DFT results

* CrIrSbO6 [P4_2nm]: r²SCAN+U magnetization 0.24 T
* K6Co3Br14 [P3]: r²SCAN+U+rVV10 magnetization 0.018 T, degree of spin polarisation at the Fermi energy 40 %
* K2UBr4Cl2 [C2/m]: r²SCAN+U magnetization 0.074 T
* CeCuOTe [P2_1/m]: DFT-r2SCAN magnetization 0.15 T
* Rb2NaPuBr6 [P2_1/c]: r²SCAN+rVV10 magnetization 0.17 T
* Ac2MnScO6 [P4/mmm]: r²SCAN+U magnetization 0.35 T, degree of spin polarisation at the Fermi energy 100 %
* TaNb3Te8 [P-6m2]: r²SCAN+rVV10 magnetization 0.004 T, degree of spin polarisation at the Fermi energy -5 %
* MgVNi14 [P4/mmm]: DFT-r2SCAN magnetization 0.48 T, degree of spin polarisation at the Fermi energy -76 %
* Sr4Ca3Zn2 [C2/m]: DFT-r2SCAN magnetization 0.018 T, degree of spin polarisation at the Fermi energy -18 %
* MgNiRh4In2 [P4/mmm]: DFT-r2SCAN magnetization 0.22 T, degree of spin polarisation at the Fermi energy -45 %
* V5Fe4Co [P4/mmm]: DFT-r2SCAN magnetization 0.061 T, degree of spin polarisation at the Fermi energy 4 %
* Sr4Fe3RuO12 [P4/mmm]: DFT-r2SCAN magnetization 0.50 T, degree of spin polarisation at the Fermi energy 18 %
* Hf6Co5Ni [Immm]: DFT-r2SCAN magnetization 0.24 T, degree of spin polarisation at the Fermi energy 18 %
* YCrNpO6 [P-31c]: r²SCAN+U magnetization 0.40 T
* CuV4Te8 [F-43m]: r²SCAN+rVV10 magnetization 0.25 T, degree of spin polarisation at the Fermi energy -30 %
* ordered Hf1.5Zr1.5Co2 [Amm2]: DFT-r2SCAN magnetization 0.018 T, degree of spin polarisation at the Fermi energy 5 %
* KPu(SO4)2 [P-1]: DFT-r2SCAN magnetization 0.37 T
* Ti2Mn5FeB2 [P4/mbm]: DFT-r2SCAN magnetization 1.33 T, degree of spin polarisation at the Fermi energy -29 %
* EuAmZrVO6 [Cm]: r²SCAN+U magnetization 1.37 T, degree of spin polarisation at the Fermi energy 100 %
* V2CrMn [Fm-3m]: DFT-r2SCAN magnetization 0.14 T, degree of spin polarisation at the Fermi energy -60 %
* Tl2UBr2Cl4 [C2/m]: r²SCAN+U magnetization 0.078 T
* Cr2S3 [R-3c]: DFT-r2SCAN magnetization 0.82 T
* Cs2MnAuCl6 [I4/mmm]: r²SCAN+U+rVV10 magnetization 0.17 T
* Hf5RhSb2 [I4/mcm]: DFT-r2SCAN magnetization 0.039 T, degree of spin polarisation at the Fermi energy 9 %